Task: estimate the AM05 result for NaAgF6 (R-3m) (at 1.5 GPa).
Answer: lowest zone-center optical phonon frequency (negative if imaginary) -61.37 cm^-1